Zn₂CuPdBa₄ [No. 187] by r²SCAN+rVV10 → bulk elastic modulus 16 GPa
Ga₂Cu₂CaSr [No. 164] by r2SCAN meta-GGA → reflectance at 450 nm 67 %, reflectance at 550 nm 68 %, reflectance at 633 nm 72 %, reflectance at 650 nm 73 %
Pb₂GeTa₄O₁₃ [No. 4] by r2SCAN meta-GGA → V/N 14.8 Å3/atom
SnMg₂Ba₂Si [No. 99] by r2SCAN meta-GGA → N(E_F) with SOC 0.08 per eV per atom
SrPt3Ge2 [P6/mmm] by r2SCAN meta-GGA → energy width ΔE of the hyperbolic window 0.00 eV, average interband ε₂ between 800 and 2500 nm 31
Sc3Nb3Ru10B4 [Amm2] by r2SCAN meta-GGA → Drude plasma energy ħΩ_p 3.33 eV, root mean square (RMS) electron velocity on the Fermi surface 3.02 ×10⁵ m/s, product of resistivity and mean free path 14.9 ×10⁻¹⁶ Ω m², minimum plasma energy ħω_p 2.50 eV, maximum plasma frequency 4.49 eV, product of resistivity and electron mean free path along the most favourable axis 8.55 ×10⁻¹⁶ Ω m²
melt-quenched amorphous Ge₂₂Te₅₅Se₂₃ by r²SCAN+rVV10 (remark: a learned potential made the glass) → harmonic c_V at 100 K 0.183 kJ/(kg K), harmonic c_V at 150 K 0.209 kJ/(kg K), harmonic c_V at 200 K 0.221 kJ/(kg K), harmonic c_V at 250 K 0.227 kJ/(kg K), harmonic c_V at 300 K 0.230 kJ/(kg K), harmonic c_V at 400 K 0.234 kJ/(kg K)
jadeite (NaAlSi2O6) [C2/c] by r2SCAN meta-GGA → elastic constant C44 98.7 GPa, elastic constant C55 69.9 GPa, elastic constant C66 88.3 GPa, elastic constant C15 26.5 GPa, elastic constant C25 15.2 GPa, elastic constant C35 1.1 GPa
Ti₄BaO₉ [No. 59], interstitial O by HSE06 hybrid DFT (remark: further charges may be stable) → (0/-2) defect level above the top of the valence band 2.45 eV, (0/-2) defect level below the bottom of the conduction band 2.01 eV
AgVZr₂ [No. 123] by r2SCAN meta-GGA → ε′(633 nm) -0.71, imaginary part of the dielectric function at 633 nm 21
Ir₃Ta₂MgSb₃ [No. 9], C substituting for Sb, 4a (0.25, 0.25, 0.26) by DD-RSH-CAM → (0/-1) defect level above the top of the valence band 0.61 eV, (0/-1) defect level below the bottom of the conduction band 0.77 eV
Cu2MnAlSe4 [I-4], at 300 K by r2SCAN meta-GGA (remark: metallic, and in good metals electrons carry most of the heat; the lattice part leaves out scattering by electrons, so may be too high) → phonon thermal conductivity along the a axis 6.8 W m⁻¹ K⁻¹, κ_ph ∥ b 6.8 W m⁻¹ K⁻¹, κ_lat (c axis) 7.3 W m⁻¹ K⁻¹
CdSiN₂ [No. 33] by HSE06+D3 → calculated energy gap 3.00 eV
scheelite-type LuVO4 [I41/a], (112) surface, ending in O over 2 O, from the bulk band edges by HSE06 hybrid DFT → E_vac − E_CBM 4.31 eV
ordered ZnSe₀.₅S₀.₅ [No. 115], Se-on-S antisite, in the growth limit that most favours this defect by r²SCAN with HSE06 band edges → formation energy with the Fermi level at midgap 0.02 eV
BiOBr on Bi2Se3 by r²SCAN+rVV10 with HSE06 band edges (remark: this method failed a lab check: barrier for holes) → valence band discontinuity ΔE_v (positive if higher in Bi₂Se₃) 1.576 eV